## C10H11NO2 (space group P-1)
r²SCAN+rVV10 results
minimum hydrogen–nitrogen bond distance d_min: 1.02 Å
minimum carbon–hydrogen bond distance d_min: 1.08 Å
minimum carbon–oxygen bond distance d_min: 1.23 Å
minimum carbon–nitrogen bond distance d_min: 1.37 Å
minimum C–C interatomic distance: 1.39 Å